When Re4S3Se5 in P3m1 is calculated with r2SCAN+D3(BJ) (remark: doubtful: a missing or small moment may come from starting with too little spin, or none), the volume of the conventional unit cell is 233.0 Å³, the number of formula units Z is 1 and the volume per atom is 19.42 Å³.
We ran r²SCAN on cubic barium titanate in Pm-3m, cubic and found that its unit cell volume (5 atoms) is 63.72 Å³.
When MnHgAgI5 in P2_1, monoclinic is calculated with r2SCAN+rVV10, the unit cell volume is 567.7 Å³ and the number of formula units Z is 2.
We ran HSE on zinc-blende cobalt mononitride and found that its unit-cell volume is 73.84 Å³ and its number of atoms in the cell is 8.
When Ir2CaSi2 in I4/mmm, tetragonal is calculated with r²SCAN, the conventional cell volume (Z = 2) is 166.6 Å³.
When AlNi2 in Pnma, orthorhombic is calculated with r²SCAN, the unit cell volume is 134.6 Å³ and the number of formula units Z is 4.
When W2CrCN2 in I4/mmm, tetragonal is calculated with PET-OMat-S (machine-learned potential), the cell volume V (Z = 2) is 118.4 Å³ and the volume per atom is 9.863 Å³.
We ran r2SCANh on Rh(NO2)3 in R-3 and found that its conventional cell volume (hexagonal axes, Z = 6) is 682.2 Å³ and its volume per atom is 11.37 Å³.
When ScBaLiP2 in I-4m2, tetragonal is calculated with r2SCAN0, the conventional cell volume is 235.9 Å³, the number of atoms in the cell is 10 and the volume per atom is 23.59 Å³.
When Mg2Pt9Ru in P4/mmm is calculated with GGA-PBEsol, the volume of the unit cell (12 atoms) is 178.1 Å³.
We ran r²SCAN on In2NiMg in Cmcm, orthorhombic and found that its unit cell volume (16 atoms) is 306.2 Å³ and its volume per atom is 19.14 Å³.
When TaAl in P4/mmm is calculated with GGA-PBE, the volume of the unit cell is 33.66 Å³ and the number of formula units Z is 1.
We ran r²SCAN on cubic Laves phase Pd2Sr in Fd-3m, cubic and found that its volume of the unit cell (Z = 8) is 485.0 Å³.
We ran r2SCAN+SOC on Ti6GaAs2 in P-62m and found that its unit-cell volume (Z = 1) is 145.3 Å³.
We ran r2SCAN+U+rVV10 on GeW2O7 in P-1, triclinic and found that its unit cell volume is 431.2 Å³ and its number of formula units Z is 4.
We ran r²SCAN on SrCaMo2O8 in I-4 and found that its cell volume is 331.0 Å³, its number of formula units Z is 2 and its volume per atom is 13.79 Å³.
We ran GGA-PBEsol on CoLaC in P2_1/c, monoclinic and found that its volume of the conventional unit cell (12 atoms) is 180.9 Å³.
We ran PET-OMAD-S (machine-learned potential) on B2 CdCa in Pm-3m, cubic and found that its unit cell volume (Z = 1) is 53.44 Å³.
We ran MACE-MPA-0 (machine-learned potential) on AuCs3Ge4 in Pmmn, orthorhombic and found that its unit cell volume (Z = 2) is 605.8 Å³.
We ran r²SCAN on ZrO2 in Pbcn and found that its cell volume V (Z = 4) is 149.3 Å³.
We ran r²SCAN on Ni4V3Si4 in Immm, orthorhombic and found that its volume of the unit cell (22 atoms) is 273.0 Å³.
When CaAl2S4 (calcium thioaluminate) in P-42m, tetragonal is calculated with LDA, the volume of the unit cell is 166.1 Å³ and the number of atoms in the cell is 7.
We ran r2SCAN+rVV10 on InYTe3 in Cmc2_1, orthorhombic and found that its unit cell volume is 719.6 Å³ and its number of formula units Z is 4.
When Au3AgPt2Cr2 in Fmmm, orthorhombic is calculated with r²SCAN, the unit cell volume (Z = 4) is 517.1 Å³.